First-principles data

| Formula | Symmetry | measured | Theory | Formation energy [eV/atom] |
|---|---|---|---|---|
| YTa2B2C | I4/mmm, no. 139 | - | r2SCAN | -0.25 |
| rock-salt NbC | - | formation enthalpy -134.9 kJ/mol, or -0.6991 eV/atom (298 K) | r2SCAN | -0.70 |
| CaSnF6 | Fm-3m, no. 225 | - | r2SCAN+U | -3.33 |
| CsZnMoF6 | Imma, no. 74 | - | r2SCAN+U | -2.84 |
| Ba2Nb5O9 | P4/mmm, no. 123 | - | r2SCAN | -2.82 |
| BaPd2Sn2 | P4/nmm, no. 129 | - | PBEsol | -0.74 |
| Mn2GeSiTe6 | P31m, no. 157 | - | r2SCAN | -0.28 |
| V2Al | I4/mmm, no. 139 | - | r2SCAN | -0.23 |